First-principles data

Compound, Symmetry, Case, Functional, Result
SrPd4Bi2, I4/mcm, "substitutional Au on the Pd site, dopant: Au, 12.5%", r²SCAN, density of states within about 0.4 eV of the Fermi energy 0.473 states/eV per atom
CsCeCrO4, Imma, -, HSE06, magnitude of the largest Cr magnetic moment within atomic spheres 2.54 μB
Mg2Pd3Ga, Cmmm, -, r²SCAN, average Bader charge of Mg 1.59 e; average Bader charge of Pd -1.21 e; average Bader charge of Ga 0.44 e
Na3AgNp3S8, R-3m, -, r²SCAN, net spin moment 0.0 μB/atom